DFT results

At the r²SCAN level, In4GaAs4Sb (space group R3m) (on the lattice of In4GaP4Sb) (remark: without LO-TO splitting) shows a highest optical phonon frequency at Γ of 269 cm⁻¹.
According to AM05+SOC, Co₅Zr (space group F4̄3m) has a net magnetization of 1.10 Bohr magnetons per atom.
According to r2SCAN+rVV10, tetragonal BiOCl (space group P4/nmm) has an n-type DOS effective mass of 0.38 m_0, an effective density of states at the conduction band edge at room temperature of 5.8e+18 per cm³, an energy difference between the first and second conduction bands of 0.47 eV, a hole mass of 1.1 m_0, a density-of-states mass md* for holes of 4.0 m_0 and a valence-band effective DOS at room temperature of 2e+20 per cm³.
At the r²SCAN level, the (110) GaInZnO₄ surface (space group Cmcm) (terminated by ZnGa over O) shows a surface energy γ of 0.92 J/m^2.
At the r²SCAN level, Ba2MgSbO6 (space group Fm-3m) shows a Vzz(Ba) of 0.00 ×10²¹ V/m², a Vzz(Mg) of 0.00 ×10²¹ V/m², a Vzz(Sb) of 0.00 ×10²¹ V/m², a Vzz(O) of 5.94 ×10²¹ V/m², an electric field gradient asymmetry η at the oxygen nucleus of 0.00 and an O quadrupolar coupling constant CQ (absolute value) of 3.68 MHz.
At the r²SCAN level, Mn2Pd6Pt (space group C2/m) shows a bulk elastic modulus of 170 GPa.
According to r²SCAN, ZnRh₂Sc₃ (space group P4/mmm) has a ΔEf of -0.85 eV per atom.
At the r²SCAN level, Fr2PdH6 (space group Fm-3m) shows an average net Bader charge per Fr atom of 0.83 e, an average net Bader charge per Pd atom of 0.19 e and an average net Bader charge per H atom of -0.31 e.